AuGe3Ir4La2 (P-4m2) was studied in DFT (r2SCAN), where its Fermi-level DOS including spin-orbit effects equals 0.50 per eV per atom.

BaSr2PtO6 (P21/c) was studied in DFT (r2SCAN), where its Fermi-level DOS including spin-orbit effects equals 0.23 per eV per atom.

Within DFT (r2SCAN), Ga3IrTi6 (P2_1/m) is found to have a Fermi-level DOS including spin-orbit effects of 0.53 per eV per atom.

Within DFT (r2SCAN), Al2IrPdSn2Y3 (Amm2) is found to have a Fermi-level DOS including spin-orbit effects of 0.41 per eV per atom.

Al14W (P4_2/mnm) was studied in DFT (r2SCAN), where its Fermi-level DOS including spin-orbit effects equals 0.42 per eV per atom and its cohesion energy calculated with SO coupling equals 3.82 eV per atom.

NiO4Pt (Cmmm) was studied in r²SCAN+U, where its Fermi-level DOS including spin-orbit effects equals 0.07 per eV per atom.

Pt2Sc3 (P-3m1) was studied in DFT (r2SCAN), where its Fermi-level DOS including spin-orbit effects equals 0.50 per eV per atom and its cohesion energy calculated with SO coupling equals 5.62 eV per atom.

Within DFT (r2SCAN), Ga2Ir2Sr (Fddd) is found to have a Fermi-level DOS including spin-orbit effects of 0.02 per eV per atom.

Within DFT (r2SCAN), Hf2V9Zr (R-3m) is found to have a Fermi-level DOS including spin-orbit effects of 1.17 per eV per atom and a cohesion energy calculated with SO coupling of 4.87 eV per atom.

Within r²SCAN+rVV10, CaSbTe2F (P4/nmm) is found to have a Fermi-level DOS including spin-orbit effects of 0.017 per eV per atom.

Within DFT (r2SCAN), Ba2Ag5Au3 (Ibam) is found to have a Fermi-level DOS including spin-orbit effects of 0.26 per eV per atom.

In4IrS (Imma) was studied in DFT (r2SCAN), where its Fermi-level DOS including spin-orbit effects equals 0.29 per eV per atom.

Rh4Sb4Sr3 (I-43m) was studied in DFT (r2SCAN), where its Fermi-level DOS including spin-orbit effects equals 0.50 per eV per atom.

Within DFT (r2SCAN), BiInPd14 (P4/mmm) is found to have a Fermi-level DOS including spin-orbit effects of 0.98 per eV per atom.

AgAu2Hf (Fm-3m) was studied in DFT (r2SCAN), where its Fermi-level DOS including spin-orbit effects equals 0.51 per eV per atom.

Hf2Rh3Sc (P4/mmm) was studied in DFT (r2SCAN), where its Fermi-level DOS including spin-orbit effects equals 0.80 per eV per atom and its cohesion energy calculated with SO coupling equals 6.26 eV per atom.

Within DFT (r2SCAN), HfRuTi (Amm2) is found to have a Fermi-level DOS including spin-orbit effects of 0.70 per eV per atom and a cohesion energy calculated with SO coupling of 6.13 eV per atom.

HfFe4B2 (P42/mnm) was studied in DFT (r2SCAN), where its Fermi-level DOS including spin-orbit effects equals 0.50 per eV per atom and its cohesion energy calculated with SO coupling equals 5.57 eV per atom.

Within DFT (r2SCAN), Gd3OSn (Pm-3m) is found to have a Fermi-level DOS including spin-orbit effects of 0.60 per eV per atom.

GeHf4P7 (Pm) was studied in DFT (r2SCAN), where its Fermi-level DOS including spin-orbit effects equals 0.15 per eV per atom.

Within DFT (r2SCAN), ordered Hf0.25Zr0.5Ti0.25N (P2/m) is found to have a Fermi-level DOS including spin-orbit effects of 0.35 per eV per atom and a cohesion energy calculated with SO coupling of 7.02 eV per atom.

AgPtSn2Sr2 (Pmc2_1) was studied in DFT (r2SCAN), where its Fermi-level DOS including spin-orbit effects equals 0.48 per eV per atom.

Within DFT (r2SCAN), Na3NpS6Ti2 (C2/m) is found to have a Fermi-level DOS including spin-orbit effects of 0.45 per eV per atom.

Within r²SCAN+rVV10, Ta2PtTe6 (C2/m) is found to have a Fermi-level DOS including spin-orbit effects of 0.48 per eV per atom.